Simulation summary

Within r2SCAN, Hf2FeCo2 in Immm is found to have an atomic volume of 15.2 Å³ per atom.
Ag2CdGeS2Te2 in Fmm2 was studied in LDA, where its atomic volume equals 25.9 Å³ per atom.
Al4Se3SCl4 in P1 was studied in rVV10, where its atomic volume equals 25.7 Å³ per atom.
Within r2SCAN+rVV10, Sc2MnAlBi in P2/m is found to have an atomic volume of 21.9 Å³ per atom.
La12Cu5AlSi3Te3S25 in P1 was studied in rev-vdW-DF2, where its atomic volume equals 23.0 Å³ per atom.
CuZnGaSe3 in C2221 was studied in r2SCAN+rVV10, where its atomic volume equals 21.8 Å³ per atom.
Within r2SCAN, Si2CGe in Pmc21 (-1% biaxial strain in the (100) plane) is found to have an atomic volume of 14.8 Å³ per atom.
Within r2SCAN+SOC, Sn2HgSeTe2 in Imm2 is found to have an atomic volume of 29.4 Å³ per atom.
Within r2SCAN+rVV10, InTeS in Cmcm is found to have an atomic volume of 26.2 Å³ per atom.
Within r2SCAN, a random alloy of Nb0.5Ti0.5C in Fm-3m is found to have an atomic volume of 10.7 Å³ per atom.
Sr2HgSbO6 in C2/m was studied in r2SCAN+rVV10, where its atomic volume equals 14.2 Å³ per atom.
Within r2SCAN+U, Cu3SiO4 in I-42m is found to have an atomic volume of 11.1 Å³ per atom.